Simulation summary

- AlCu2Pd4 (space group P1): DFT (r2SCAN) ħω_p 4.51 eV, Fermi velocity vF (rms) 5.85 ×10⁵ m/s, product of resistivity and mean free path 15.0 ×10⁻¹⁶ Ω m², lowest plasma frequency ωp 3.99 eV, max. plasma freq. 4.80 eV, ρ0λ along the best axis 13.1 ×10⁻¹⁶ Ω m²
- In2Mg2La2Ba (space group R-3m): DFT (r2SCAN) ħω_p 1.11 eV, Fermi velocity vF (rms) 2.02 ×10⁵ m/s, product of resistivity and mean free path 85.9 ×10⁻¹⁶ Ω m², lowest plasma frequency ωp 0.73 eV, max. plasma freq. 1.26 eV, ρ0λ along the best axis 69.0 ×10⁻¹⁶ Ω m²
- In2Pt3Mg (space group P2/m): DFT (r2SCAN) ħω_p 6.25 eV, Fermi velocity vF (rms) 9.88 ×10⁵ m/s, product of resistivity and mean free path 13.1 ×10⁻¹⁶ Ω m², lowest plasma frequency ωp 4.87 eV, max. plasma freq. 7.21 eV, ρ0λ along the best axis 9.77 ×10⁻¹⁶ Ω m²
- MoV5Sb2 (space group P-4m2): DFT (r2SCAN) ħω_p 2.85 eV, Fermi velocity vF (rms) 3.08 ×10⁵ m/s, product of resistivity and mean free path 19.2 ×10⁻¹⁶ Ω m², lowest plasma frequency ωp 2.74 eV, max. plasma freq. 3.06 eV, ρ0λ along the best axis 16.9 ×10⁻¹⁶ Ω m²
- Ti3Mn3S8 (space group R-3m): DFT (r2SCAN) ħω_p 1.32 eV, Fermi velocity vF (rms) 2.03 ×10⁵ m/s, product of resistivity and mean free path 61.6 ×10⁻¹⁶ Ω m², lowest plasma frequency ωp 0.42 eV, max. plasma freq. 1.58 eV, ρ0λ along the best axis 42.8 ×10⁻¹⁶ Ω m²
- NiCo5Fe2 (space group I4/mmm): DFT (r2SCAN) ħω_p 6.90 eV, Fermi velocity vF (rms) 6.20 ×10⁵ m/s, product of resistivity and mean free path 8.25 ×10⁻¹⁶ Ω m², lowest plasma frequency ωp 6.85 eV, max. plasma freq. 7.01 eV, ρ0λ along the best axis 7.92 ×10⁻¹⁶ Ω m²
- AlGaCu2Y (space group Imm2): DFT (r2SCAN) ħω_p 5.81 eV, Fermi velocity vF (rms) 6.77 ×10⁵ m/s, product of resistivity and mean free path 10.4 ×10⁻¹⁶ Ω m², lowest plasma frequency ωp 5.48 eV, max. plasma freq. 6.16 eV, ρ0λ along the best axis 8.99 ×10⁻¹⁶ Ω m²
- CaLaAgSi3 (space group Fmmm): DFT (r2SCAN) ħω_p 3.04 eV, Fermi velocity vF (rms) 4.38 ×10⁵ m/s, product of resistivity and mean free path 24.8 ×10⁻¹⁶ Ω m², lowest plasma frequency ωp 2.24 eV, max. plasma freq. 3.56 eV, ρ0λ along the best axis 18.4 ×10⁻¹⁶ Ω m²
- SnSc2YB (space group P4/mmm): DFT (r2SCAN) ħω_p 1.35 eV, Fermi velocity vF (rms) 2.70 ×10⁵ m/s, product of resistivity and mean free path 80.6 ×10⁻¹⁶ Ω m², lowest plasma frequency ωp 1.28 eV, max. plasma freq. 1.47 eV, ρ0λ along the best axis 69.3 ×10⁻¹⁶ Ω m²
- Sc4SeS3 (space group Pm-3m): DFT (r2SCAN) ħω_p 6.15 eV, Fermi velocity vF (rms) 7.06 ×10⁵ m/s, product of resistivity and mean free path 9.46 ×10⁻¹⁶ Ω m²
- Pd5Ga (space group C2/m): DFT (r2SCAN) ħω_p 5.03 eV, Fermi velocity vF (rms) 4.85 ×10⁵ m/s, product of resistivity and mean free path 10.6 ×10⁻¹⁶ Ω m², lowest plasma frequency ωp 4.38 eV, max. plasma freq. 5.34 eV, ρ0λ along the best axis 8.99 ×10⁻¹⁶ Ω m²
- ZnAg3Sc4 (space group P4/mmm): DFT (r2SCAN) ħω_p 4.27 eV, Fermi velocity vF (rms) 4.54 ×10⁵ m/s, product of resistivity and mean free path 12.6 ×10⁻¹⁶ Ω m², lowest plasma frequency ωp 3.50 eV, max. plasma freq. 4.61 eV, ρ0λ along the best axis 11.0 ×10⁻¹⁶ Ω m²
- YMgPt (space group Pnma): DFT (r2SCAN) ħω_p 3.66 eV, Fermi velocity vF (rms) 4.73 ×10⁵ m/s, product of resistivity and mean free path 18.8 ×10⁻¹⁶ Ω m², lowest plasma frequency ωp 2.83 eV, max. plasma freq. 4.32 eV, ρ0λ along the best axis 12.5 ×10⁻¹⁶ Ω m²
- ordered La2AgGa0.5Al0.5 (space group R-3m): DFT (r2SCAN) ħω_p 2.48 eV, Fermi velocity vF (rms) 2.80 ×10⁵ m/s, product of resistivity and mean free path 26.5 ×10⁻¹⁶ Ω m², lowest plasma frequency ωp 2.47 eV, max. plasma freq. 2.48 eV, ρ0λ along the best axis 26.4 ×10⁻¹⁶ Ω m²
- SrPd2Pt (space group R-3m): DFT (r2SCAN) ħω_p 2.59 eV, Fermi velocity vF (rms) 2.63 ×10⁵ m/s, product of resistivity and mean free path 23.1 ×10⁻¹⁶ Ω m², lowest plasma frequency ωp 2.39 eV, max. plasma freq. 2.68 eV, ρ0λ along the best axis 22.0 ×10⁻¹⁶ Ω m²
- Sr3Ir4In4 (space group I-43m): DFT (r2SCAN) ħω_p 2.37 eV, Fermi velocity vF (rms) 2.83 ×10⁵ m/s, product of resistivity and mean free path 27.2 ×10⁻¹⁶ Ω m²
- Cu3ZrSc2 (space group Cmmm): DFT (r2SCAN) ħω_p 3.54 eV, Fermi velocity vF (rms) 3.29 ×10⁵ m/s, product of resistivity and mean free path 14.1 ×10⁻¹⁶ Ω m², lowest plasma frequency ωp 3.25 eV, max. plasma freq. 4.03 eV, ρ0λ along the best axis 11.7 ×10⁻¹⁶ Ω m²
- SnCu2Hf2 (space group P4/mbm): DFT (r2SCAN) ħω_p 2.35 eV, Fermi velocity vF (rms) 3.72 ×10⁵ m/s, product of resistivity and mean free path 36.6 ×10⁻¹⁶ Ω m², lowest plasma frequency ωp 2.16 eV, max. plasma freq. 2.68 eV, ρ0λ along the best axis 28.5 ×10⁻¹⁶ Ω m²
- ordered RbCd1.5Zn0.5F6 (space group R-3m): DFT (r2SCAN) ħω_p 1.44 eV, Fermi velocity vF (rms) 2.49 ×10⁵ m/s, product of resistivity and mean free path 63.4 ×10⁻¹⁶ Ω m², lowest plasma frequency ωp 1.44 eV, max. plasma freq. 1.45 eV, ρ0λ along the best axis 60.8 ×10⁻¹⁶ Ω m²
- Pd2LaSrSb2 (space group P63/mmc): r2SCAN+rVV10 ħω_p 3.37 eV, Fermi velocity vF (rms) 6.45 ×10⁵ m/s, product of resistivity and mean free path 29.2 ×10⁻¹⁶ Ω m², lowest plasma frequency ωp 0.66 eV, max. plasma freq. 4.10 eV, ρ0λ along the best axis 19.7 ×10⁻¹⁶ Ω m²
- InZr5Sc2 (space group Amm2): DFT (r2SCAN) ħω_p 2.05 eV, Fermi velocity vF (rms) 1.72 ×10⁵ m/s, product of resistivity and mean free path 22.2 ×10⁻¹⁶ Ω m², lowest plasma frequency ωp 2.01 eV, max. plasma freq. 2.10 eV, ρ0λ along the best axis 20.9 ×10⁻¹⁶ Ω m²
- InAuTiZr (space group P4mm): DFT (r2SCAN) ħω_p 4.35 eV, Fermi velocity vF (rms) 4.40 ×10⁵ m/s, product of resistivity and mean free path 12.1 ×10⁻¹⁶ Ω m², lowest plasma frequency ωp 3.21 eV, max. plasma freq. 4.82 eV, ρ0λ along the best axis 9.88 ×10⁻¹⁶ Ω m²
- B2 ZnNd: DFT (r2SCAN) ħω_p 4.32 eV, Fermi velocity vF (rms) 4.04 ×10⁵ m/s, product of resistivity and mean free path 12.9 ×10⁻¹⁶ Ω m²
- Sc6CP2Se3 (space group C2/m): DFT (r2SCAN) ħω_p 3.49 eV, Fermi velocity vF (rms) 4.94 ×10⁵ m/s, product of resistivity and mean free path 20.9 ×10⁻¹⁶ Ω m², lowest plasma frequency ωp 2.79 eV, max. plasma freq. 4.04 eV, ρ0λ along the best axis 16.4 ×10⁻¹⁶ Ω m²